First-principles data

Within r²SCAN+rVV10, Br7 Rh3 Te1 (P3m1, No. 156) is found to have an electric field gradient V_zz at Rh of -1.77 ×10²¹ V/m², a Rh-site field-gradient asymmetry parameter of 0.25, an electric field gradient V_zz at Te of -14.7 ×10²¹ V/m² and a Te-site field-gradient asymmetry parameter of 0.00.

Cu1 Hf1 In2 (P4/mmm, No. 123) was studied in r2SCAN, where its electric field gradient V_zz at Hf equals 2.94 ×10²¹ V/m², its Hf-site field-gradient asymmetry parameter equals 0.00, its absolute value of the nuclear quadrupole coupling constant of hafnium equals 240 MHz, its position of the highest-frequency peak in the hafnium NQR spectrum equals 51.4 MHz, its electric field gradient V_zz at Cu equals 2.20 ×10²¹ V/m² and its Cu-site field-gradient asymmetry parameter equals 0.00.